Calculated properties

According to r²SCAN, Mg2S4Si in P-3m1, No. 164 has a cell volume (14 atoms) of 278.4 Å³ and a volume per atom of 19.88 Å³.
At the r²SCAN level, LaP2Pt2Sr in P-6m2, No. 187 shows a cell volume V of 129.8 Å³, a number of formula units Z of 1 and a volume per atom of 21.64 Å³.
At the r2SCAN+rVV10 level, AlITe in P2_1/c, No. 14 shows a cell volume of 428.9 Å³, a number of formula units Z of 4 and a volume per atom of 35.74 Å³.
According to PBEsol, MnSi2 in P4/mmm, No. 123 has a volume of the conventional unit cell of 38.94 Å³ and a number of formula units Z of 1.